DFT results

- Ta2Be10C7 (P-3m1): r2SCAN+rVV10 magnetic moment 0.00 μB per formula unit
- Mn5S2Te3 (R3m): hybrid DFT (HSE06) (remark: not the ground state) magnetic moment 25.0 μB per formula unit
- O5 W1 Zn2 (Pc): DFT (r2SCAN) magnetic moment 0.00 μB per formula unit
- Al6 Gd1 Mg4 Zn2 (Immm): PBE+U magnetic moment 0.00 μB per formula unit